DFT results

bilayer with ScOBr on top of HfSe2
functional: r2SCAN+rVV10
interlayer adhesion energy: 10.7 meV/Å^2
interlayer spacing: 3.47 Å
interfacial dipole shift: -0.0624 eV

bilayer with HfNI on top of GaS
functional: r2SCAN+rVV10
interlayer adhesion energy: 14.05 meV/Å^2
interlayer spacing: 3.689 Å
interfacial dipole shift: -0.008 eV

phosphorene on PdSe2
functional: r2SCAN+rVV10
interlayer adhesion energy: 17.34 meV/Å^2
interlayer spacing: 3.317 Å
interfacial dipole shift: -0.027 eV

bilayer with PbFI on top of GeH
functional: r2SCAN+rVV10
interlayer adhesion energy: 7.20 meV/Å^2
interlayer spacing: 2.884 Å
interfacial dipole shift: -0.087 eV